Simulation summary

r2SCAN predicts that Y5TaRu6 (Immm, No. 71) has an imaginary dielectric function ε2 (interband only) at 0.5 eV of 46, an imaginary dielectric function ε2 (interband only) at 0.75 eV of 20, an imaginary dielectric function ε2 (interband only) at 1 eV of 12, an imaginary dielectric function ε2 (interband only) at 1.25 eV of 16, an imaginary dielectric function ε2 (interband only) at 1.5 eV of 15 and an imaginary dielectric function ε2 (interband only) at 2 eV of 15.
r2SCAN+rVV10 shifted to the HSE06 gap predicts that Rb6AuBr3Cl2 (C2/m, No. 12) has a refractive index at 589 nm for light polarized at 34° to a of 1.73, a principal refractive index at 589 nm (axis inclined 21° to c) of 1.73 and a refractive index n along [010] at λ = 589 nm of 1.74.
r2SCAN predicts that SrAg3Ti4O12 (Im-3, No. 204) has a Pugh ratio (K/G) of 1.89, a speed of longitudinal sound waves of 7.70 km s⁻¹, a S-wave velocity VS of 4.28 km s⁻¹, a mean sound speed of 4.77 km s⁻¹, a Debye temperature of 638 K and an amorphous limit of the lattice thermal conductivity of 1.8 W/(m K).
r2SCAN predicts that ZrVMn4 (R3m) has a ħω_p of 3.23 eV, a square root of the mean-square Fermi velocity of 2.84 ×10⁵ m/s, an interconnect figure of merit ρλ of 14.2 ×10⁻¹⁶ Ω m², a lowest plasma frequency ωp of 3.05 eV, a largest intraband plasma frequency of 3.56 eV and a ρ × λ (best axis) of 11.9 ×10⁻¹⁶ Ω m².
r2SCAN+rVV10 gives Ba5Sb2OSe (P4/mmm) a hydrostatic pressure coefficient of the energy gap of -45.3 meV/GPa, a calculated band gap volume deformation potential of 1.73 eV, a calculated volume deformation potential of the minimum direct band gap of 1.73 eV and a bulk modulus (K) of 38.3 GPa.
r2SCAN+U gives TlMnF4 (C2/c, No. 15) a manganese site moment of 3.29 μB. Experimentally, TlMnF4 (phase not stated) has an ordered moment of 3.13 μB (for Mn, 1.34 K, neutron powder diffraction).
r2SCAN predicts that half-Heusler MgCuSb (F-43m) has a shear modulus μ of 43.9 GPa, a Young's modulus E of 110 GPa, a lateral contraction ratio ν of 0.26, a mass density of 5.88 g/cm3, a bulk modulus (K) of 75.4 GPa and a universal anisotropy of 0.32.
PBEsol gives Co5Si3 (Cmmm) a volume per atom of 10.3 Å³ per atom.
r2SCAN gives KNa2CuO2 (I4mm, No. 107) a powder d_eff of 0.35 pm/V, a largest nonlinear optical coefficient d with fundamental and second harmonic polarised in the same direction of 0.43 pm/V and a Miller's ratio of 0.035 pm/V.
r2SCAN with HSE06 band edges predicts that interstitial H in LiAsSe2 (Cc) has a ZPL energy for electron capture by the 0 charge state of 0.65 eV, a Franck–Condon shift for electron capture at charge 0 of 0.36 eV, an avg. phonon energy (e⁻ capture at q = 0) of 57 meV and a classical activation energy for non-radiative electron capture by a centre of charge 0 of 0.06 eV.
r2SCAN predicts that GdAl2(110) surface (Fd-3m, No. 227) (top layer half a layer of Al, then GdAl) has a displacement of surface aluminum atoms away from the middle of the slab of -0.21 Å.
r2SCAN, harmonic predicts that SrCu2As2 (I4/mmm, No. 139) has a lowest zone-centre optical mode frequency calculated with r2SCAN (negative if imaginary) of -42 1/cm, a highest Γ-point phonon frequency without LO-TO splitting (r2SCAN) of 190 1/cm, a lowest cell-doubling phonon frequency (r2SCAN, negative if imaginary) of -44 1/cm, a phonon ω_min (r2SCAN, negative if imaginary, else 0) of -44 1/cm and a r²SCAN maximum phonon frequency ω_max of 195 1/cm.
r2SCAN predicts that HfZrCoIr (F-43m, No. 216) has a Fermi-level DOS including spin-orbit effects of 0.47 per eV per atom and a spin-orbit-corrected cohesive energy E_coh of 6.36 eV/atom.
r2SCAN gives tetragonal KN3 (I4/mcm) a 298 K rms displacement ⟨u_c²⟩^(1/2) of potassium atoms of 0.138 Å, a root-mean-square displacement of potassium perpendicular to the c axis at 298 K of 0.145 Å, a 298 K rms displacement ⟨u_c²⟩^(1/2) of nitrogen atoms of 0.176 Å and a root-mean-square displacement of nitrogen perpendicular to the c axis at 298 K of 0.134 Å.
r2SCAN+rVV10 with HSE06 band edges gives RhSi(100) on GeSe(100) (remark: this method failed a lab check: a barrier's change between two metals on one substrate) an electron Schottky barrier of 0.716 eV and a hole Schottky barrier of 0.615 eV.
r2SCAN predicts that Y3Ni8Pt (R3m, No. 160) has a spontaneous magnetization of 0.11 T and a spin polarization at EF of -36 %.